Simulation summary

Calculations on PbFeBa2O6 (space group Fm-3m) (P = 6 GPa) with LAK (remark: not the ground state) yield an average DOS within approximately ±0.2 eV of the Fermi level of 0.111 states/eV per atom, a spin polarization near the Fermi level of 99.02 % and a largest atomic spin magnetic moment of 3.502 μ_B. Calculations on Mg on La's site in LaMg2NbN4 (space group Pmn21) with r²SCAN with HSE06 band edges (remark: further charges may be stable) yield a no. of unpaired e⁻ (charge 0) of 1 and a no. of unpaired e⁻ (charge -1) of 0.00. With DFT (r2SCAN), we obtain for Al3Ru4Sc2 (space group P-3m1) a NN Ru–Ru separation of 2.46 Å, a closest Ru–Al contact distance of 2.55 Å and a closest Sc–Ru contact distance of 2.64 Å. Calculations on MoSi (space group P213) with DFT (r2SCAN) yield a closest Mo–Si contact distance of 2.43 Å.